First-principles data

CuZrF6 (P-3) by OFR2 (remark: another spin order may be lower) => total magnetization per formula unit 1.00 μB
Sr3MgP (Pm-3m) by r²SCAN => total magnetization per formula unit 0.00 μB
Mg2Ga (P-62c) by r²SCAN => total magnetization per formula unit 0.00 μB
Mo4CoSiB2 (I4/mcm) by r²SCAN => total magnetization per formula unit 2.27 μB
Fe2Ga (P63/mmc) by r²SCAN (remark: the magnetic order is undecided) => total magnetization per formula unit 5.19 μB
CoMn2O4 (Fddd) by r²SCAN+U (remark: the magnetic order is undecided) => total magnetization per formula unit 0.00 μB
Ni4AgZn4Al (P4/mmm) by r²SCAN+rVV10 (remark: the magnetic order is undecided) => total magnetization per formula unit 0.44 μB
SrCa3CdO5 (R3m) by r²SCAN => total magnetization per formula unit 0.00 μB